Computed values

compound	symmetry	case	method	result
ScTiP	P4/nmm	-	GGA-PBEsol	lowest zone-center optical phonon frequency (negative if imaginary) 187.9 cm-1
CuGaCl4	I-4	+1% biaxial strain in the (001) plane	r²SCAN	lowest zone-center optical phonon frequency (negative if imaginary) 56.51 cm-1; average high-frequency dielectric constant 3.106; directionally averaged long-wavelength refractive index 1.762; optical anisotropy Δn (n_e − n_o) 0.062
CaLa2Zn6	P6/mmm	-	PET-OMat-S (machine-learned potential)	lowest zone-center optical phonon frequency (negative if imaginary) 62.95 cm-1
Zn5Pb	R32	-	r²SCAN	lowest zone-center optical phonon frequency (negative if imaginary) 21.11 cm-1